DFT results

TaNiCu (11-20) in P-6m2, #187 (10.3 Å slab) was studied in DFT (PBEsol), where its density of electronic states g(E) within roughly 0.2 eV on either side of the Fermi level equals 0.915 states/eV per atom.
Within DFT (PBEsol), V<sub>2</sub>MoSi<sub>2</sub> in P4/mbm, #127 (cell parameters taken from Ta<sub>2</sub>MoSi<sub>2</sub>) is found to have a density of electronic states g(E) within roughly 0.2 eV on either side of the Fermi level of 0.949 states/eV per atom, a G<sub>Hill</sub> of 80.88 GPa, a Young's modulus E in the Hill approximation of 198.2 GPa, a C<sub>11</sub> of 267.9 GPa, a C<sub>12</sub> of 102.9 GPa and a C<sub>13</sub> of 62.31 GPa.
Within DFT (PBEsol), MoAs<sub>2</sub> in Cmc2<sub>1</sub>, #36 (under 3 GPa) is found to have a density of electronic states g(E) within roughly 0.2 eV on either side of the Fermi level of 0.193 states/eV per atom.
Within DFT (PBEsol), Mg2Pd3Sn2 in R3m is found to have a density of electronic states g(E) within roughly 0.2 eV on either side of the Fermi level of 0.380 states/eV per atom, a G<sub>Hill</sub> of 34.98 GPa, a Young's modulus E in the Hill approximation of 94.45 GPa, a C<sub>11</sub> of 163.9 GPa, a C<sub>12</sub> of 92.93 GPa and a C<sub>13</sub> of 65.59 GPa.
La2SbSe in R-3m (on the lattice of La2AsSe) was studied in r2SCAN meta-GGA, where its density of electronic states g(E) within roughly 0.2 eV on either side of the Fermi level equals 0.393 states/eV per atom, its ⟨v<sub>F</sub>⟩ equals 6.145 10⁵ m/s, its Drude ħω_p (rms average over x, y and z) equals 3.961 eV, its ω<sub>p</sub> (basal plane) equals 3.834 eV, its intraband plasma energy for polarisation parallel to the c axis equals 4.204 eV and its orientation-averaged ρλ product equals 20.95 10⁻¹⁶ Ω m².
Within HSE06 hybrid DFT, a (110) slab of Ru<sub>3</sub>Ir<sub>2</sub>NiAl<sub>2</sub> (ca. 8 Å thick, in the ordered crystal's own setting, outermost Al sites occupied by Ti) is found to have a density of electronic states g(E) within roughly 0.2 eV on either side of the Fermi level of 0.537 states/eV per atom.
CuRh<sub>2</sub>Pt in I4/mmm, #139 (cell parameters taken from IrRh<sub>2</sub>Pt) was studied in HSE06 hybrid DFT, where its density of electronic states g(E) within roughly 0.2 eV on either side of the Fermi level equals 0.758 states/eV per atom and its ⟨v<sub>F</sub>⟩ equals 3.372 10⁵ m/s.
TiMo<sub>2</sub>CN<sub>2</sub> in Cm, #8 was studied in r2SCAN meta-GGA, where its density of electronic states g(E) within roughly 0.2 eV on either side of the Fermi level equals 0.159 states/eV per atom.
Within rSCAN, ZrHfGe2Sb2 in P4mm (on the lattice of ZrNbGe2Sb2) is found to have a density of electronic states g(E) within roughly 0.2 eV on either side of the Fermi level of 0.307 states/eV per atom.
Within r2SCAN meta-GGA, B2 RuAl in Pm-3m, #221 (uniaxial strain ε = -2.4% along [001]) is found to have a density of electronic states g(E) within roughly 0.2 eV on either side of the Fermi level of 0.742 states/eV per atom, a ⟨v<sub>F</sub>⟩ of 5.894 10⁵ m/s, a Drude ħω_p (rms average over x, y and z) of 8.106 eV, an ω<sub>p</sub> (basal plane) of 8.062 eV, an intraband plasma energy for polarisation parallel to the c axis of 8.194 eV and an orientation-averaged ρλ product of 5.533 10⁻¹⁶ Ω m².
Sr<sub>2</sub>CuZnO<sub>4</sub> in P4/mmm, #123 (-1% (001) biaxial strain) was studied in optB88-vdW, where its density of electronic states g(E) within roughly 0.2 eV on either side of the Fermi level equals 0.089 states/eV per atom.
Ba2AgMg4Al3 in P-4m2 was studied in HSEsol, where its density of electronic states g(E) within roughly 0.2 eV on either side of the Fermi level equals 0.465 states/eV per atom.
ZnInGa in P4/nmm was studied in r2SCAN meta-GGA, where its density of electronic states g(E) within roughly 0.2 eV on either side of the Fermi level equals 0.372 states/eV per atom.
Within DFT (PBEsol), VCrMnSi (1 1 0) in F-43m, #216 (4.0 Å slab) (remark: doubtful) is found to have a density of electronic states g(E) within roughly 0.2 eV on either side of the Fermi level of 0.932 states/eV per atom, a spin polarisation of the electronic states near the Fermi level of -2.06 % and a largest single-site spin moment (m<sub>max</sub>) of 1.897 Bohr magnetons.
Within r2SCAN meta-GGA, CaYSe<sub>2</sub> in P4/mmm, #123 is found to have a density of electronic states g(E) within roughly 0.2 eV on either side of the Fermi level of 0.297 states/eV per atom, a ⟨v<sub>F</sub>⟩ of 7.920 10⁵ m/s, a G<sub>Hill</sub> of 43.49 GPa, a Young's modulus E in the Hill approximation of 107.6 GPa, a C<sub>11</sub> of 121.6 GPa and a C<sub>12</sub> of 65.84 GPa.
Ni<sub>2</sub>InSb in P-6m2, #187 was studied in DFT (PBEsol), where its density of electronic states g(E) within roughly 0.2 eV on either side of the Fermi level equals 0.542 states/eV per atom, its ⟨v<sub>F</sub>⟩ equals 6.302 10⁵ m/s, its G<sub>Hill</sub> equals 48.55 GPa, its Young's modulus E in the Hill approximation equals 129.0 GPa, its C<sub>11</sub> equals 169.7 GPa and its C<sub>12</sub> equals 113.0 GPa.
Within HISS, L12 Pd<sub>3</sub>Cu (1 1 1) (11.0 Å slab) is found to have a density of electronic states g(E) within roughly 0.2 eV on either side of the Fermi level of 0.513 states/eV per atom.
Within DFT-LDA, CaScSb2 in I4/mmm (+3.6% biaxial strain in the (001) plane) is found to have a density of electronic states g(E) within roughly 0.2 eV on either side of the Fermi level of 0.690 states/eV per atom, a strain energy of 18.95 meV atom⁻¹ and a mean in-plane stress (negative in compression) of 3.016 GPa.
V<sub>4</sub>Pd in Fmmm, #69 (under 12 GPa) was studied in r2SCAN meta-GGA, where its density of electronic states g(E) within roughly 0.2 eV on either side of the Fermi level equals 1.108 states/eV per atom, its G<sub>Hill</sub> equals 58.54 GPa, its Young's modulus E in the Hill approximation equals 162.8 GPa, its ν<sub>H</sub> equals 0.391, its longitudinal wave speed c<sub>L</sub> in a polycrystal equals 6.377 km s⁻¹ and its transverse sound velocity v<sub>t</sub> of the polycrystalline aggregate equals 2.703 km s⁻¹.
A free-standing 2D crystal of VSe<sub>2</sub> in P6<sub>3</sub>/mmc, #194 (4 ML) was studied in HSE06+D3(BJ), where its density of electronic states g(E) within roughly 0.2 eV on either side of the Fermi level equals 0.117 states/eV per atom, its spin polarisation of the electronic states near the Fermi level equals 66.04 % and its largest single-site spin moment (m<sub>max</sub>) equals 1.363 Bohr magnetons.
WC-type ZrS (+2% (10-10) biaxial strain) was studied in DFT (PBEsol), where its density of electronic states g(E) within roughly 0.2 eV on either side of the Fermi level equals 0.110 states/eV per atom, its strain energy equals 11.87 meV atom⁻¹ and its mean in-plane stress (negative in compression) equals 5.511 GPa.
Within HSE06 hybrid DFT, a (001) slab of BaMg<sub>2</sub>Au (ca. 13 Å thick, in the ordered crystal's own setting, outermost Mg sites occupied by In) is found to have a density of electronic states g(E) within roughly 0.2 eV on either side of the Fermi level of 0.541 states/eV per atom.
MnCoCdSi in P4mm, #99 (+3.6% (100) biaxial strain, out-of-plane dimension fixed) was studied in DFT (PBEsol), where its density of electronic states g(E) within roughly 0.2 eV on either side of the Fermi level equals 0.454 states/eV per atom, its ⟨v<sub>F</sub>⟩ equals 3.744 10⁵ m/s, its spin polarisation of the electronic states near the Fermi level equals -10.41 %, its largest single-site spin moment (m<sub>max</sub>) equals 2.643 Bohr magnetons, its strain energy equals 31.88 meV atom⁻¹ and its mean in-plane stress (negative in compression) equals 9.923 GPa.
SrPdAuAs<sub>2</sub> (1 0 0) in P4/nmm, #129 (6.7 Å slab) was studied in r²SCAN+rVV10, where its density of electronic states g(E) within roughly 0.2 eV on either side of the Fermi level equals 0.610 states/eV per atom.
SrCuAsF in P4/nmm, #129 (applied [100]–[001] shear of +2.25%) was studied in DFT (PBEsol), where its density of electronic states g(E) within roughly 0.2 eV on either side of the Fermi level equals 0.364 states/eV per atom, its strain energy equals 1.149 meV atom⁻¹ and its τ equals 0.936 GPa.
L12 Ni<sub>3</sub>Si (applied [110]–[001] shear of +1.2%) was studied in DFT (PBEsol), where its density of electronic states g(E) within roughly 0.2 eV on either side of the Fermi level equals 0.552 states/eV per atom, its ⟨v<sub>F</sub>⟩ equals 1.504 10⁵ m/s, its strain energy equals 0.695 meV atom⁻¹ and its τ equals 1.775 GPa.
Within OFR2, MoPt3Ru3Ta in P-6m2 is found to have a density of electronic states g(E) within roughly 0.2 eV on either side of the Fermi level of 0.589 states/eV per atom.
Cr2Zn in I4/mmm was studied in HSE06 hybrid DFT (remark: not the ground state; doubtful), where its density of electronic states g(E) within roughly 0.2 eV on either side of the Fermi level equals 0.391 states/eV per atom and its ⟨v<sub>F</sub>⟩ equals 3.579 10⁵ m/s.
ZrSn in Cmcm was studied in r²SCAN+SOC, where its density of electronic states g(E) within roughly 0.2 eV on either side of the Fermi level equals 0.461 states/eV per atom and its ⟨v<sub>F</sub>⟩ equals 3.592 10⁵ m/s.
Within rev-vdW-DF2, VW<sub>2</sub>Si<sub>6</sub> in Immm, #71 (under 4 GPa) is found to have a density of electronic states g(E) within roughly 0.2 eV on either side of the Fermi level of 0.299 states/eV per atom.
Within DFT (PBEsol), the (10-10) surface of MnHfSb2 in P-3m1 (3.4 Å film) is found to have a density of electronic states g(E) within roughly 0.2 eV on either side of the Fermi level of 0.766 states/eV per atom, a spin polarisation of the electronic states near the Fermi level of -7.71 % and a largest single-site spin moment (m<sub>max</sub>) of 3.533 Bohr magnetons.
Ta<sub>2</sub>Cr (0 0 1) in I4/mmm, #139 (4.8 Å slab) was studied in r²SCAN+rVV10, where its density of electronic states g(E) within roughly 0.2 eV on either side of the Fermi level equals 0.737 states/eV per atom.